Sn₂Pt₉Sc (P4/mmm) by r²SCAN -> average imaginary part of the interband relative permittivity (800–2500 nm) 31
Sr2Pd3ZnGe4 (P-4m2) by r²SCAN -> E_f -0.6 eV/atom
Pt₂ZrS₂Te₄ (P3m1), pressurized to 0.5 GPa by optB88-vdW -> volume 25 A^3/atom
cubic scandium oxide, fluorine on the oxygen site complexed with a missing scandium atom by HSE -> metastable acceptor ionization energy (0/1-) 1.60 eV, metastable acceptor level (0/1-) below E_c 4.09 eV, metastable double acceptor level (1-/2-) above E_v 1.37 eV, metastable double acceptor level (1-/2-) below E_c 4.33 eV